Simulation summary

ScSe3Si [Cmc21, orthorhombic] (on the lattice of ScGeSe3) was studied in r²SCAN+rVV10, where its mean distance to the nearest neighbour equals 2.504 Å and its mean distance from the Si site to its 3 nearest neighbours equals 2.427 Å.

Ba2CuN2 [I4/mmm] (on the lattice of Ca2CuN2) was studied in r²SCAN, where its mean distance to the nearest neighbour equals 2.030 Å and its mean distance from the Ba site to its 5 nearest neighbours equals 2.514 Å.

Within r²SCAN, NiRuSn2V2 [I-42d, tetragonal] (on the lattice of Ta2RuNiSn2) is found to have a mean distance to the nearest neighbour of 2.572 Å and a mean distance from the V site to its 4 nearest neighbours of 2.629 Å.

A thin film exposing the (100) face of Au2BiPd2 (about 14 Å thick (on the ordered crystal's own axes), with Pt for the outermost Au) was studied in GGA-PBEsol, where its mean distance to the nearest neighbour equals 2.687 Å, its height between the outermost atoms equals 13.00 Å and its distance from a replaced site to the nearest atom of the rest of the film equals 2.656 Å.

chalcopyrite GeMgP2 (+2.25% shear strain between [100] and [001]) was studied in HSE, where its mean distance to the nearest neighbour equals 2.378 Å, its shortest distance from Ge to its first shell of neighbours equals 2.323 Å and its longest distance from Ge to its first shell of neighbours equals 2.339 Å.

Within r²SCAN, MgSe3Ti [R-3, rhombohedral] (on the lattice of MgSiSe3) is found to have a mean distance to the nearest neighbour of 2.538 Å and a mean distance from the Ti site to its 6 nearest neighbours of 2.534 Å.

Within GGA-PBEsol, Ag2TeY2 [P-6m2, hexagonal] (on the lattice of Y2Cu2Te) is found to have a mean distance to the nearest neighbour of 2.770 Å and a mean distance from the Ag site to its 3 nearest neighbours of 2.356 Å.

Within r²SCAN, GaHf2O6Rb [P4/mmm, tetragonal] (+4.5% biaxial strain in the (110) plane, other dimensions held) is found to have a mean distance to the nearest neighbour of 2.113 Å, a shortest distance from Ga to its first shell of neighbours of 1.904 Å and a longest distance from Ga to its first shell of neighbours of 1.960 Å.

Within r²SCAN, Pb3Zn4S3Te4 [R3m] (on the lattice of Cd3Zn4S3Te4) is found to have a mean distance to the nearest neighbour of 2.542 Å and a mean distance from the Pb site to its 4 nearest neighbours of 2.864 Å.

Within r²SCAN, Zn2HfPbO6 [R3] (on the lattice of Zn2HfSnO6) is found to have a mean distance to the nearest neighbour of 2.003 Å and a mean distance from the Pb site to its 6 nearest neighbours of 2.157 Å.

A (110) film of Nb4VC5 (about 9 Å thick ({321} on the underlying cubic axes), with Cr for the outermost Nb) was studied in GGA-PBEsol, where its mean distance to the nearest neighbour equals 2.020 Å, its height between the outermost atoms equals 7.816 Å and its distance from a replaced site to the nearest atom of the rest of the film equals 1.852 Å.

auricupride (AuCu3) (+3.6% shear strain between [001] and [110]) was studied in r²SCAN, where its mean distance to the nearest neighbour equals 2.609 Å, its shortest distance from Cu to its first shell of neighbours equals 2.609 Å and its longest distance from Cu to its first shell of neighbours equals 2.676 Å.

NaAgGa2S2Te2 [C2] (on the lattice of NaAgAl2S2Te2) was studied in r²SCAN, where its mean distance to the nearest neighbour equals 2.474 Å.

CaPdBi2O6 [R3] (on the lattice of SrPdBi2O6) was studied in r²SCAN, where its mean distance to the nearest neighbour equals 2.105 Å and its mean distance from the Ca site to its 6 nearest neighbours equals 2.337 Å.

the As2CuPdSr2 (11-20) surface [P-6m2, hexagonal] (4.2 Å film) was studied in r²SCAN, where its mean distance to the nearest neighbour equals 2.546 Å, its distance between the film's outermost nuclei equals 2.057 Å and its shortest distance between two atoms equals 2.295 Å.